DFT results

| formula | symmetry | system | method | computed electronic band gap [eV] | experiment |
|---|---|---|---|---|---|
| FeCaKBr5 | C2/c | - | HSE06 hybrid DFT | 3.64 | - |
| alpha-NbO2 | I41/a | +3.6% shear strain between [001] and [110] | MN12-SX | 1.69 | unstrained NbO2 (I41/a): band gap 0.88 eV |
| AgMoFr2I6 | Fm-3m | - | optPBE-vdW | 0.27 | - |
| CdNa2SiO4 | I-42m | - | HSE06 hybrid DFT | 3.72 | - |
| Ga2ScN3 | Imm2 | fixed ScIn2N3 cell | SCAN0 | 3.23 | - |
| HfGaSbO6 | P212121 | - | r²SCAN+rVV10 | 3.39 | - |
| HgRb2GeSe4 | I-4 | (100)-oriented surface, 3.9-Å-thick slab | DFT-LDA | 1.39 | - |
| IrNiCo4Ti2 | P4/mmm | fixed Ti2Co4IrPt cell | optB86b-vdW | 0.00 | - |
| In5Ga3P8 | C2/m | - | HISS | 0.00 | - |
| Zn3Be2Se4Te | R3m | - | DFT (PBEsol) | 1.53 | - |
| GeBr3 | R-3 | - | DD-RSH-CAM | 5.50 | - |
| NiMnP | Pnma | - | r2SCAN meta-GGA | 0.00 | - |